First-principles data

LiAgPu2S4 in P2/m
functional: r²SCAN
effective density of valence states at 300 K: 1.7e+19 per cm³
distance to the next valence band of its spin: 0.13 eV
distance to the valence top of the other spin: 1.13 eV

Al2PuCmO6 in Cm
functional: r²SCAN
effective density of valence states at 300 K: 1.8e+20 per cm³
distance to the next valence band of its spin: 0.56 eV
distance to the valence top of the other spin: 2.06 eV

Tl2Sc2PaS6 in C2/m
functional: r²SCAN+rVV10
effective density of valence states at 300 K: 7.6e+20 per cm³
distance to the next valence band of its spin: 1.59 eV
distance to the valence top of the other spin: 1.54 eV

MgCr2HfS6 in R3
functional: r²SCAN
effective density of valence states at 300 K: 5.8e+19 per cm³
distance to the next valence band of its spin: 0.06 eV
distance to the valence top of the other spin: 0.09 eV

C12H22CoN4O6 in P-1
functional: r²SCAN+rVV10
effective density of valence states at 300 K: 8.4e+20 per cm³
distance to the next valence band of its spin: 0.05 eV
distance to the valence top of the other spin: 0.49 eV

Li3MnV(P2O7)2 in P1
functional: r²SCAN+U
effective density of valence states at 300 K: 3e+20 per cm³
distance to the next valence band of its spin: 0.10 eV
distance to the valence top of the other spin: 1.59 eV

TlSrMoF6 in P-31c
functional: r²SCAN+U
effective density of valence states at 300 K: 1.9e+20 per cm³
distance to the next valence band of its spin: 0.02 eV
distance to the valence top of the other spin: 1.51 eV

UGeCl6 in R-3
functional: r²SCAN+U
effective density of valence states at 300 K: 9.6e+18 per cm³
distance to the next valence band of its spin: 0.63 eV
distance to the valence top of the other spin: 0.89 eV

TaV2O6 in Amm2
functional: r²SCAN+U
effective density of valence states at 300 K: 7.9e+19 per cm³
distance to the next valence band of its spin: 0.26 eV
distance to the valence top of the other spin: 1.70 eV

Bi13O20 in I23
functional: r²SCAN
effective density of valence states at 300 K: 4.5e+20 per cm³
distance to the next valence band of its spin: 0.67 eV
distance to the valence top of the other spin: 0.68 eV

Zn2NiMn3O8 in C2/m
functional: r²SCAN+U
effective density of valence states at 300 K: 3.5e+19 per cm³
distance to the next valence band of its spin: 0.07 eV
distance to the valence top of the other spin: 1.11 eV

Na3WF7 in Cm
functional: r²SCAN+U
effective density of valence states at 300 K: 2.8e+21 per cm³
distance to the next valence band of its spin: 0.00 eV
distance to the valence top of the other spin: 2.96 eV

SnClF3 in R-3
functional: r²SCAN+rVV10
effective density of valence states at 300 K: 2.2e+21 per cm³
distance to the next valence band: 0.10 eV

Rb2PuO2Br4 in C2/m
functional: r²SCAN+rVV10
effective density of valence states at 300 K: 4.8e+19 per cm³
distance to the next valence band of its spin: 0.24 eV
distance to the valence top of the other spin: 0.33 eV

Ca2MnIrO6 in P2_1/m
functional: r²SCAN+U
effective density of valence states at 300 K: 1e+20 per cm³
distance to the next valence band of its spin: 0.00 eV
distance to the valence top of the other spin: 0.31 eV

RbCeScCl6 in C2/c
functional: r²SCAN+U
effective density of valence states at 300 K: 2.2e+20 per cm³
distance to the next valence band of its spin: 0.00 eV

Y6TcO12 in R-3
functional: r²SCAN
effective density of valence states at 300 K: 8.9e+20 per cm³
distance to the next valence band of its spin: 1.03 eV
distance to the valence top of the other spin: 1.11 eV

CeS2Cl5 in P1
functional: r²SCAN+rVV10
effective density of valence states at 300 K: 2.4e+21 per cm³
distance to the next valence band of its spin: 1.77 eV
distance to the valence top of the other spin: 1.80 eV

TlBa2MnCl8 in P-1
functional: r²SCAN+U+rVV10
effective density of valence states at 300 K: 3.8e+20 per cm³
distance to the next valence band of its spin: 0.05 eV
distance to the valence top of the other spin: 0.02 eV

Ba20Ru11IrO48 in Pm
functional: r²SCAN
effective density of valence states at 300 K: 3.5e+20 per cm³
distance to the next valence band of its spin: 0.01 eV
distance to the valence top of the other spin: 0.01 eV

Cs2CrCl6 in P6_3mc
functional: r²SCAN+U+rVV10
effective density of valence states at 300 K: 3.8e+20 per cm³
distance to the next valence band of its spin: 0.00 eV
distance to the valence top of the other spin: 0.00 eV

KMnPO3F3 in P2_1/c
functional: r²SCAN+U
effective density of valence states at 300 K: 1e+20 per cm³
distance to the next valence band of its spin: 0.00 eV
distance to the valence top of the other spin: 1.13 eV

K2InNpCl6 in C2/m
functional: r²SCAN+rVV10
effective density of valence states at 300 K: 1e+21 per cm³
distance to the next valence band of its spin: 0.09 eV
distance to the valence top of the other spin: 1.21 eV

CoRh2GeO6 in R3
functional: r²SCAN+U
effective density of valence states at 300 K: 8.2e+20 per cm³
distance to the next valence band of its spin: 0.00 eV
distance to the valence top of the other spin: 0.10 eV